DFT-LDA run on Al8P7N [R3m] finished: unit cell volume (hexagonal axes, Z = 3) = 897.8 Å³, volume per atom = 18.70 Å³
r2SCAN meta-GGA run on K2ThV2O8 [R-3m] finished: cell volume (hexagonal axes) = 582.3 Å³, number of formula units Z = 3
r²SCAN+rVV10 run on Ti5As2 [Cmmm] finished: conventional cell volume = 450.0 Å³, number of formula units Z = 4
r2SCAN meta-GGA run on KAu2H7 [C2] finished: cell volume = 323.4 Å³, number of formula units Z = 2
GGA-PBEsol run on BaSrHf2O6 [P4/mmm] finished: conventional cell volume (10 atoms) = 140.4 Å³
r2SCAN meta-GGA run on rubidium hexafluorobromate [R-3m] finished: unit cell volume (hexagonal axes, 24 atoms) = 395.1 Å³
GGA-PBEsol run on Zr2SiGe3 [Amm2] finished: volume of the unit cell = 207.4 Å³, number of formula units Z = 2
r²SCAN+U run on Cd2NiO4 [P4122] finished: unit-cell volume (28 atoms) = 335.2 Å³, volume per atom = 11.97 Å³
SevenNet-0 (machine-learned potential) run on InTiF5 [Imm2] finished: unit cell volume = 278.2 Å³, number of formula units Z = 2
r²SCAN+U run on Mn4Al3As3TeSe3 [Pmn21] finished: unit cell volume (Z = 2) = 705.6 Å³
r2SCAN meta-GGA run on CoNiPd2Si8 [Pmmm] finished: volume of the unit cell = 170.2 Å³, number of atoms in the cell = 12
HSE12s run on Zr2Fe [Cmcm] (remark: doubtful: it relaxed to a cell whose proportions differ from the given one's by over 8%) finished: cell volume V = 248.6 Å³, number of formula units Z = 4
r²SCAN+rVV10 run on PbCeAg2Cl8 [P2/m] finished: unit cell volume = 328.3 Å³, number of atoms in the cell = 12
vdW-DF-C09 run on ordered Sn0.3Ge0.4Si0.3 [Cm] finished: unit cell volume (20 atoms) = 517.7 Å³, volume per atom = 25.88 Å³
vdW-DF-cx run on B2 ScRu [Pm-3m] finished: conventional cell volume (Z = 1) = 31.88 Å³, volume per atom = 15.94 Å³
r2SCAN meta-GGA run on L12 ScAl3 [Pm-3m] finished: conventional cell volume = 68.18 Å³, number of atoms in the cell = 4
MACE-MPA-0 (machine-learned potential) run on RbKH2I4 [I4] finished: unit-cell volume = 1809 Å³, number of atoms in the cell = 48
GGA-PBEsol run on MnAgIn2Te4 [I-42m] finished: volume of the conventional unit cell = 527.1 Å³, number of formula units Z = 2
GGA-PBEsol run on Ba2SrTa2O8 [R-3m] finished: cell volume V (hexagonal axes) = 651.9 Å³, number of atoms in the cell = 39
DFT-LDA run on L12 Pd3Fe finished: cell volume V (4 atoms) = 54.36 Å³
r²SCAN+rVV10 run on Fr4Br3Cl [Pm-3m] finished: cell volume V (8 atoms) = 389.4 Å³, volume per atom = 48.68 Å³
r2SCAN meta-GGA run on CuCoPdS4 [Imma] finished: cell volume = 455.6 Å³, number of formula units Z = 4, volume per atom = 16.27 Å³
r2SCAN meta-GGA run on Ba4Ti3Se10 [I4/mmm] finished: unit-cell volume (34 atoms) = 925.1 Å³
PET-OMat-S (machine-learned potential) run on VGe2 [P6222] finished: cell volume V (Z = 3) = 133.8 Å³
r2SCAN meta-GGA run on GaNbWO6 [P42nm] finished: volume of the unit cell (18 atoms) = 196.0 Å³
r²SCAN+SOC run on ordered Sn0.5Ge0.5 [F-43m] finished: unit cell volume = 230.1 Å³, number of atoms in the cell = 8
DFT-LDA run on ordered Si0.5Sn0.5 [I-4m2] finished: unit-cell volume (4 atoms) = 84.12 Å³, volume per atom = 21.03 Å³
r²SCAN+rVV10 run on Zr4CoPt [I422] finished: unit-cell volume = 229.6 Å³, number of formula units Z = 2
r2SCAN meta-GGA run on CsAsSe2 [P21/c] finished: unit cell volume = 1132 Å³, number of atoms in the cell = 32, volume per atom = 35.36 Å³
WC run on MnB2 [P6/mmm] finished: unit cell volume = 22.50 Å³, number of formula units Z = 1
r2SCAN meta-GGA run on SrLaNi2Sb2 [P-3m1] finished: unit-cell volume = 147.7 Å³, number of atoms in the cell = 6, volume per atom = 24.62 Å³
MS-PBEl run on V4GaSi [P4/mmm] finished: cell volume V (Z = 1) = 80.19 Å³